At the AMSET (r²SCAN's bands fitted to HSE06's, with spin-orbit coupling) level, GeSb2I2 (R-3m, No. 166) (temperature: 300, bands: hse06, carriers: holes, doping: 19) shows a p-type carrier mobility at 300 K computed with AMSET of 39 cm² V⁻¹ s⁻¹, a μ_h (AMSET, 300 K, second-best axis) of 45 cm² V⁻¹ s⁻¹, a polar optical phonon (POP) fraction of intrinsic hole scattering at 300 K of 96 %, an inverse hole lifetime due to polar phonons in the impurity-free crystal at 300 K of 110.6 per ps, a hole mobility at p = 10¹⁹ cm⁻³ and 300 K (AMSET) of 82 cm² V⁻¹ s⁻¹ and an AMSET electrical conductivity at 300 K for a hole concentration of 10¹⁹ cm⁻³ of 131 S/cm. According to AMSET in r²SCAN with spin-orbit coupling, CsNdO2 (P63/mmc) has a p-type carrier mobility at 300 K computed with AMSET of 4 cm² V⁻¹ s⁻¹ and a S (AMSET, p = 10¹⁹ cm⁻³, T = 300 K) of 477 uV/K. At the AMSET in r²SCAN with spin-orbit coupling level, NaCl-type AgI (temperature: 300, carriers: holes, doping: 19) shows a p-type carrier mobility at 300 K computed with AMSET of 23 cm² V⁻¹ s⁻¹, a S (AMSET, p = 10¹⁹ cm⁻³, T = 300 K) of 308 uV/K and an AMSET-calculated p-type power factor maximized over carrier concentration at 300 K of 26.9 μW/(cm K²). At the AMSET in r²SCAN with spin-orbit coupling level, HoCuS2 (P3m1) (temperature: 300, carriers: holes, doping: 19) shows a p-type carrier mobility at 300 K computed with AMSET of 46 cm² V⁻¹ s⁻¹, a S (AMSET, p = 10¹⁹ cm⁻³, T = 300 K) of 304 uV/K and an AMSET-calculated p-type power factor maximized over carrier concentration at 300 K of 19.0 μW/(cm K²).